Calculated properties

optB86b-vdW gives SnBi2Se2Te2 (#160) (-0.8% equibiaxial strain in (0001)) a volume of 31.0 Å³ per atom.